Computed values

[MACE-MPA-0 (machine-learned potential)] Zr2In2N (space group R-3m): unit cell volume (hexagonal axes, Z = 3) = 290.4 Å³
[DFT-LDA] HGaO2 (space group Pnnm, No. 58): unit cell volume (8 atoms) = 60.90 Å³
[DFT (r2SCAN)] Al5N2As3 (space group R3m, No. 160): unit cell volume (hexagonal axes, 30 atoms) = 521.7 Å³
[DFT (r2SCAN)] HfZrTi2Nb2N6 (space group Amm2, No. 38): unit cell volume = 259.5 Å³, number of formula units Z = 2
[DFT (r2SCAN)] NiCoO2 (space group P4/mmm, No. 123): unit cell volume = 37.00 Å³, number of atoms in the cell = 4
[DFT (r2SCAN)] half-Heusler LiMgBi (space group F-43m, No. 216): unit cell volume = 310.9 Å³, number of formula units Z = 4
[MACE-MPA-0 (machine-learned potential)] In5BP3Sb3 (space group P3m1, No. 156): unit cell volume (Z = 1) = 344.1 Å³
[PET-OMAD-S (machine-learned potential)] CuCd2 (space group Fm-3m, No. 225): unit cell volume (Z = 4) = 234.2 Å³
[MACE-MPA-0 (machine-learned potential)] Ti4RhCu3 (space group P4mm, No. 99): unit cell volume (8 atoms) = 116.6 Å³
[DFT (PBEsol)] Nb2Rh2GaBi (space group I-42d, No. 122): unit cell volume = 451.4 Å³, number of formula units Z = 4
[DFT (PBEsol)] BaCaGe4O10 (space group P1, No. 1): unit cell volume = 192.8 Å³, number of atoms in the cell = 16
[PET-OMat-S (machine-learned potential)] AuCu4Al5 (space group C2/m, No. 12): unit cell volume = 294.7 Å³, number of atoms in the cell = 20
[DFT (r2SCAN)] Ga3SbTe2 (space group P-3m1, No. 164): unit cell volume (Z = 1) = 147.7 Å³
[DFT (PBEsol)] YAgSeTe (space group R-3m, No. 166): unit cell volume (hexagonal axes) = 626.0 Å³, number of atoms in the cell = 24
[DFT (r2SCAN)] WNb (space group Cmmm, No. 65): unit cell volume = 67.07 Å³, number of formula units Z = 2
[r2SCAN+rVV10] Sc3GeSe2 (space group C2/m, No. 12): unit cell volume (Z = 4) = 491.5 Å³